Calculated properties

Q: What does optB86b-vdW give for AlSiS3 in C2/m?
A: The interlayer sliding barrier is 1.22 meV Å⁻².

Task: estimate the rev-vdW-DF2 result for Cs2Th2As3 in P-3m1.
Answer: interlayer sliding barrier 0.02 meV Å⁻² and interlayer sliding barrier (at the harder gap if there are two) 0.02 meV Å⁻²

Task: estimate the r2SCAN+rVV10 result for Nb14C6NTe7Se7 in P321.
Answer: interlayer sliding barrier 0.09 meV Å⁻² and interlayer sliding barrier (at the harder gap if there are two) 0.31 meV Å⁻²

Q: What does r2SCAN+U+rVV10 give for MnMoTeO6 in P21212?
A: The interlayer sliding barrier is 23.29 meV Å⁻².

Q: What does rev-vdW-DF2 give for YAlC in Cmcm?
A: The interlayer sliding barrier is 74.51 meV Å⁻² and the interlayer sliding barrier (at the harder gap if there are two) is 74.51 meV Å⁻².

Q: What does rev-vdW-DF2 give for Ba2Ni3 in P-3m1?
A: The interlayer sliding barrier is 0.37 meV Å⁻² and the interlayer sliding barrier (at the harder gap if there are two) is 0.37 meV Å⁻².

Q: What does vdW-DF-cx give for HfSeS in R3m?
A: The interlayer sliding barrier is 2.73 meV Å⁻² and the interlayer sliding barrier (at the harder gap if there are two) is 2.73 meV Å⁻².

Task: estimate the rev-vdW-DF2 result for Sr2LaN2 in R-3m.
Answer: interlayer sliding barrier 0.62 meV Å⁻² and interlayer sliding barrier (at the harder gap if there are two) 0.62 meV Å⁻²

Q: What does r2SCAN+rVV10 give for Cs2AuH2 in P4/mnc?
A: The interlayer sliding barrier is 0.04 meV Å⁻² and the interlayer sliding barrier (at the harder gap if there are two) is 0.04 meV Å⁻².

Q: What does r2SCAN+rVV10 give for GdIn6GaSe20 in P21?
A: The interlayer sliding barrier is 2.91 meV Å⁻² and the interlayer sliding barrier (at the harder gap if there are two) is 2.91 meV Å⁻².

Task: estimate the r2SCAN+rVV10 result for TaNbS4 in Pm.
Answer: interlayer sliding barrier 1.53 meV Å⁻² and interlayer sliding barrier (at the harder gap if there are two) 1.53 meV Å⁻²

Task: estimate the r2SCAN+rVV10 result for NiIrCl6 in C2.
Answer: interlayer sliding barrier 1.23 meV Å⁻²

Q: What does r2SCAN+D4 give for zirconium(IV) telluride in P-31c?
A: The interlayer sliding barrier is 0.22 meV Å⁻² and the interlayer sliding barrier (at the harder gap if there are two) is 0.22 meV Å⁻².